crystal  symmetry  functional  remark  result
YAlF6  R-3  r²SCAN  -  volume of the unit cell (hexagonal axes, Z = 3) 351.8 Å³; volume per atom 14.66 Å³
triclinic AgPuP₂O₈  P1̄, #2  r2SCAN+U  -  unit cell volume 176.2 Å³; number of atoms in the cell 12
TaWZr2S8  P3m1  HSE06+D3(BJ)  -  unit cell volume (12 atoms) 231.1 Å³
tetragonal Fe₄Nb₄Si₇  I4/mmm, #139  r²SCAN  -  unit cell volume 792.6 Å³; number of formula units Z 4
orthorhombic GeAs₂S  Pmn2₁, #31  r2SCAN+rVV10  -  unit cell volume (Z = 2) 179.2 Å³
cubic Cd₄TeS₃  P4̄3m, #215  GGA-PBEsol  -  volume of the unit cell 215.8 Å³; number of formula units Z 1
trigonal Sr₂SH₂  P3̄m1, #164  HSE  -  cell volume V 105.7 Å³; number of formula units Z 1
hexagonal boron nitride (BN)  P6̄m2, #187  rev-vdW-DF2  -  unit cell volume 35.65 Å³; number of formula units Z 2
hexagonal CoSr₃O₅  P6₃, #173  r2SCAN+U  -  unit cell volume (18 atoms) 280.3 Å³
In5As4P  P21  r2SCAN+rVV10  -  unit cell volume 551.0 Å³; number of atoms in the cell 20; volume per atom 27.55 Å³
monoclinic Ti₄Mn₃Li₈O₁₅  Cm, #8  r2SCAN+U  -  volume of the unit cell (60 atoms) 576.6 Å³
Au3CoNi2O6  C2/m  r²SCAN  not the ground state  unit cell volume (Z = 2) 270.2 Å³
monoclinic Ge₁₁Si  Cm, #8  GFN1-xTB (tight binding)  -  conventional cell volume (24 atoms) 580.1 Å³
trigonal PdAu  P3m1, #156  HSEsol+SOC  -  volume of the unit cell (4 atoms) 62.62 Å³; volume per atom 15.66 Å³
beta-tantalum oxynitride  -  HSE  -  conventional cell volume 127.2 Å³; number of atoms in the cell 12; volume per atom 10.60 Å³
cubic V₂SnO₇  Pa3̄, #205  r2SCAN+U+rVV10  -  unit cell volume 666.0 Å³; number of formula units Z 4; volume per atom 16.65 Å³
orthorhombic La₂SrO₄  Cmcm, #63  r²SCAN  -  unit cell volume (Z = 4) 486.9 Å³
orthorhombic Cs₃KNa₂Y₂O₂F₁₀  Immm, #71  r2SCAN+rVV10  -  volume of the conventional unit cell (40 atoms) 721.6 Å³
tetragonal CdZnFe₂Ti₈  I4/mmm, #139  GGA-PBEsol  -  cell volume V 364.9 Å³; number of formula units Z 2
orthorhombic molybdenum diboride (MoB₂)  Pmmn, #59  GGA-PBEsol  -  unit cell volume 56.34 Å³; number of atoms in the cell 6
monoclinic MgCuSe₃  C2/c, #15  r²SCAN  -  unit-cell volume 915.6 Å³; number of formula units Z 8
hcp zirconium  -  vdW-DF-cx  -  cell volume 45.10 Å³; number of atoms in the cell 2
TiOBr2  P4/mmm  GGA-PBE  -  cell volume V 100.0 Å³; number of formula units Z 1
cubic ZrNH  F4̄3m, #216  HSE  -  unit cell volume 124.0 Å³; number of atoms in the cell 12; volume per atom 10.33 Å³
tetragonal Hg₂Cu₂N  P4/mmm, #123  PET-OMat-S (machine-learned potential)  -  unit cell volume 87.94 Å³; number of formula units Z 1
orthorhombic Pu₂GdH₈  Immm, #71  r²SCAN  -  conventional cell volume 223.5 Å³; number of formula units Z 2
rock salt niobium monocarbide  -  GGA-PBEsol  -  cell volume 88.00 Å³; number of formula units Z 4
NbMnPd14  P4/mmm  r²SCAN  -  conventional cell volume (Z = 1) 240.2 Å³
rhombohedral Zn₂Hg₃S₅  R3m, #160  r²SCAN  -  unit cell volume (hexagonal axes) 700.8 Å³; number of formula units Z 3
trigonal Rh₂RuZr₃  P3̄m1, #164  r²SCAN  -  conventional cell volume 105.2 Å³; number of formula units Z 1
rhombohedral SnZnAg₆Ba₂  R3̄m, #166  r²SCAN  -  unit cell volume (hexagonal axes, 30 atoms) 779.4 Å³
orthorhombic TiIn₂N₃  Cmmm, #65  r2SCAN+SOC  -  unit cell volume (Z = 4) 283.2 Å³